TlPu2O6 in P-31m by r2SCAN → total spin moment M_spin with spin–orbit coupling (SOC) 6.70 μB per formula unit